β-Si3N4, Na_{i} migration, 1+ charge state
functional: HSE06
remark: this method missed its lab check
migration energy barrier in the [0 0 1] direction: 0.01 eV

polar orthorhombic HfO2, Cr_{i} migration, neutral charge state, unpaired electrons: 2
functional: CCSD(T) embedded in RPA+
remark: If the spin changes on the way, to 4 unpaired electrons, the barrier in r2SCAN could be as low as 1.75 eV; If the spin changes on the way, to 4 unpaired electrons, the barrier in HSE06 could be as low as 1.60 eV; The program warned of embedding_open_shell_cut; this method missed its lab check
migration energy barrier in the [0 0 1] direction: 2.50 eV

HfSiO4 in I41/amd, Fe migration by the interstitial mechanism, zircon-type, charge +3, unpaired electrons: 5
functional: r2SCAN
energy barrier for migration along [0 0 1]: 0.34 eV
upper bound on the 3D migration barrier: 1.66 eV

TiO2, F migration by the interstitial mechanism, rutile, charge +1
functional: CCSD(T) embedded in RPA+
remark: At the highest saddle the closed shell isn't the lowest electronic state; A doubles amplitude reaches 0.20, so one determinant may be a poor start; this method missed its lab check
migration energy barrier in the [1 -1 0] direction: 2.57 eV